{"compound": "MgGa2SiAs4", "space_group": "I-42m", "system": "at 300 K", "method": "DFT-r2SCAN", "upper cut-off frequency enclosing 50% of the integrated spectral thermal conductivity κ(ω) for 100 nm grains [cm⁻¹]": 72, "upper cut-off frequency enclosing 90% of the integrated spectral thermal conductivity κ(ω) for 100 nm grains [cm⁻¹]": 160}
{"compound": "MnBO3", "space_group": "C2/c", "method": "r²SCAN+U", "elastic modulus c46 [GPa]": 20.2}
{"compound": "B20 RuGe", "space_group": "P213", "method": "r²SCAN+rVV10", "mean atomic volume [A^3/atom]": 14.3}
{"compound": "Y11Ta5O28", "space_group": "Pm", "method": "DFT-r2SCAN", "energy above the ground-state hull [meV atom⁻¹]": 30, "E_coh [eV/atom]": 7.36, "mass per unit volume [g/cc]": 6.80, "E_form (SOC) [eV/atom]": -3.621}
{"compound": "tetragonal SnO2(100) with an orthorhombic SrRuO3(100) overlayer", "method": "r²SCAN+rVV10", "remark": "this method failed a lab check: work of separation", "work of separation W_sep [J m⁻²]": 2.16}
{"compound": "Sr(IO3)2·H2O", "space_group": "P21/c", "system": "gap: own, wavelength: 589, thickness: 500", "method": "r²SCAN with independent particles and r²SCAN0's gap, at long wavelengths", "static refractive index in the independent-particle approximation": 1.754, "independent-particle birefringence Δn in the long-wavelength limit": 0.065}
{"compound": "RbLi2(NH2)3", "space_group": "Cmcm", "method": "r²SCAN+rVV10", "shortest N–H bond length [angstrom]": 1.02, "shortest Li–N bond length [angstrom]": 2.03, "shortest Rb–N bond length [angstrom]": 3.06}
{"compound": "BaSeSO6", "space_group": "R3", "system": "-0.8% equibiaxial strain in (0001)", "method": "HSE12s", "theoretical E_gap [eV]": 5.79}